First-principles data

With HSE06, we obtain for Sr₂LuTa₃O₁₁ (P6₃/m, hexagonal) a volume of 12.6 Å³ per atom.

With r²SCAN, we obtain for SrBiO₂I (Cmcm, orthorhombic) a density of 6.48 g/cm³, an energy above competing phases of -95 meV/atom and a cohesive energy of 4.22 eV/atom.

With PET-OMAD-S (machine-learned potential), we obtain for TiAl₂Ru₃ (P4/mmm, tetragonal) a lowest optical phonon at the zone centre (negative if imaginary) of 119.2 cm⁻¹.

Calculations on epsilon-HfH₂ (I4/mmm, tetragonal) with anisotropic Eliashberg theory in PBEsol yield a superconducting temperature by anisotropic Eliashberg theory of 0.0 K.

Calculations on Ba₂La₆O₁₁ (P3̄m1, trigonal) with r2SCAN+rVV10 yield a magnetic moment of 0.00 μB per atom.

Calculations on Li₂MgCl₄ (Imma, orthorhombic) with r²SCAN yield a density of 2.12 g/cm³, an energy above competing phases of -4 meV/atom and a cohesive energy of 3.55 eV/atom.

With PBE+D3(BJ), we obtain for GeSSe (P3m1, trigonal) (remark: without LO-TO splitting) a highest zone-center phonon of 354 cm⁻¹.

Calculations on Cs2MnBr5 (P4/mmm) with r2SCAN+U+rVV10 yield a density of 4.03 g/cm³ and an energy above competing phases of 36 meV/atom.

With r²SCAN, we obtain for BaInGeH (P3m1, trigonal) a formation energy of -0.57 eV per atom.

With r²SCAN, we obtain for PbGe₂O₆ (C2/m, monoclinic) a density of 7.33 g/cm³, an energy above competing phases of 42 meV/atom and a cohesive energy of 4.57 eV/atom.

Calculations on Ba₂HfPoO₆ (R3̄, rhombohedral) with a calculation of effective masses (r2SCAN on HSE06's structure, without spin-orbit coupling) yield a mean hole mass in r2SCAN of 0.49 mₑ, a density-of-states mass of the electrons of 1.73 mₑ, an electron mass in the lightest direction of 0.52 mₑ, an electron mass in the heaviest direction of 0.63 mₑ, an electrons' distance to the next band at their edge of 0.26 eV and a density-of-states mass of the holes of 0.67 mₑ.

Calculations on a two-dimensional (2D) nanosheet of GeSb₂Se₄ (R3m, rhombohedral) (1 layer thick) with rev-vdW-DF2 yield a cleavage energy of 0.39 J/m².

With PBE, we obtain for Ge₃SSe₂ (Immm, orthorhombic) a lowest optical phonon at the zone centre (negative if imaginary) of -121.1 cm⁻¹.

With HSE06, we obtain for AgIO4 (I41/a) a computed least direct gap of 1.79 eV.

Calculations on CuMn₃Cl₈ (C2/m, monoclinic) with r2SCAN+U+rVV10 yield a density of 3.33 g/cm³ and an energy above competing phases of 41 meV/atom.

Calculations on InSbNAs (P3m1) (on the lattice of InGaNAs) with PBEsol yield a computed band gap of 0.00 eV.